Simulation summary

Ag₃Ni₂O₄ (P6₃/mmc, No. 194) was studied in r²SCAN+U, where its E_above_hull equals 20 meV atom⁻¹, its density of states at the Fermi level equals 0.39 per eV per atom, its band-structure Sommerfeld coefficient γ_band equals 8.28 mJ/(mol K²) and its D_calc equals 7.95 g/cc.
La₄Pd₁₂Au (Im3̄m, No. 229) was studied in r2SCAN, where its E_above_hull equals 0.0 meV atom⁻¹, its cohesive energy of the solid equals 4.82 eV atom⁻¹, its density of states at the Fermi level equals 0.25 per eV per atom, its band-structure Sommerfeld coefficient γ_band equals 10.0 mJ/(mol K²), its D_calc equals 10.37 g/cc and its formation energy with SOC equals -0.798 eV atom⁻¹.
Within r2SCAN, Sc₂Rh₃Ir₃B₄ (P2/m, No. 10) is found to have an E_above_hull of 51 meV atom⁻¹, a cohesive energy of the solid of 6.58 eV atom⁻¹, a density of states at the Fermi level of 0.28 per eV per atom, a band-structure Sommerfeld coefficient γ_band of 7.9 mJ/(mol K²), a D_calc of 11.1 g/cc and a formation energy with SOC of -0.695 eV atom⁻¹.
URu₃B₂ (P6/mmm, No. 191) was studied in r2SCAN, where its E_above_hull equals 0.0 meV atom⁻¹, its cohesive energy of the solid equals 6.65 eV atom⁻¹, its density of states at the Fermi level equals 0.54 per eV per atom, its band-structure Sommerfeld coefficient γ_band equals 7.68 mJ/(mol K²), its D_calc equals 12.09 g/cc and its formation energy with SOC equals -0.549 eV atom⁻¹.
Within r2SCAN, Rb₂PaWO₆ (Fm3̄m, No. 225) is found to have an E_above_hull of 88 meV atom⁻¹, a cohesive energy of the solid of 6.04 eV atom⁻¹, a density of states at the Fermi level of 0.45 per eV per atom, a band-structure Sommerfeld coefficient γ_band of 10.7 mJ/(mol K²), a D_calc of 7.73 g/cc and a formation energy with SOC of -2.755 eV atom⁻¹.
Ba₈RhAu₂In (P2/m, No. 10) was studied in r2SCAN, where its E_above_hull equals 59 meV atom⁻¹, its cohesive energy of the solid equals 2.99 eV atom⁻¹, its density of states at the Fermi level equals 0.84 per eV per atom, its band-structure Sommerfeld coefficient γ_band equals 23.8 mJ/(mol K²), its D_calc equals 4.78 g/cc and its formation energy with SOC equals -0.402 eV atom⁻¹.
Within r²SCAN+rVV10, AgSn₄Te₅ (I4/mmm, No. 139) is found to have an E_above_hull of 31 meV atom⁻¹, a cohesive energy of the solid of 3.18 eV atom⁻¹, a density of states at the Fermi level of 0.42 per eV per atom, a band-structure Sommerfeld coefficient γ_band of 9.9 mJ/(mol K²), a D_calc of 6.77 g/cc and a formation energy with SOC of -0.212 eV atom⁻¹.
Within r2SCAN, Mg₂Ir₃Al₉ (Cmcm, No. 63) is found to have an E_above_hull of 30 meV atom⁻¹, a cohesive energy of the solid of 4.69 eV atom⁻¹, a density of states at the Fermi level of 0.31 per eV per atom, a band-structure Sommerfeld coefficient γ_band of 10.1 mJ/(mol K²), a D_calc of 6.41 g/cc and a formation energy with SOC of -0.601 eV atom⁻¹.
Y₅In₂O₂ (Imma, No. 74) was studied in r2SCAN, where its E_above_hull equals 80 meV atom⁻¹, its cohesive energy of the solid equals 5.14 eV atom⁻¹, its density of states at the Fermi level equals 0.44 per eV per atom, its band-structure Sommerfeld coefficient γ_band equals 9.36 mJ/(mol K²) and its D_calc equals 5.50 g/cc.
Y₂AgGa (Fm3̄m, No. 225) was studied in r2SCAN, where its E_above_hull equals 22 meV atom⁻¹, its cohesive energy of the solid equals 4.01 eV atom⁻¹, its density of states at the Fermi level equals 0.57 per eV per atom, its band-structure Sommerfeld coefficient γ_band equals 5.36 mJ/(mol K²) and its D_calc equals 6.29 g/cc.
Within r2SCAN, SrCu₂Zn (Pmmn, No. 59) is found to have an E_above_hull of 23 meV atom⁻¹, a cohesive energy of the solid of 2.90 eV atom⁻¹, a density of states at the Fermi level of 0.47 per eV per atom, a band-structure Sommerfeld coefficient γ_band of 4.48 mJ/(mol K²) and a D_calc of 5.65 g/cc.
CuS₂ (Pnnm, No. 58) was studied in r2SCAN, where its E_above_hull equals 7 meV atom⁻¹, its cohesive energy of the solid equals 3.46 eV atom⁻¹, its density of states at the Fermi level equals 0.42 per eV per atom, its band-structure Sommerfeld coefficient γ_band equals 2.97 mJ/(mol K²) and its D_calc equals 4.32 g/cc. As measured, CuS2 (pyrite type, Pa-3) has a density of 4.24 g/cm³.